Computed values

With revPBE+D3, we obtain for L12 LuPt3 (space group Pm-3m) a net magnetic moment of 0.00 μB/formula unit.

With r2SCAN+rVV10, we obtain for ZrP₂O₅F₄ (space group P2₁/m, monoclinic) a net magnetic moment of 0.00 μB/formula unit.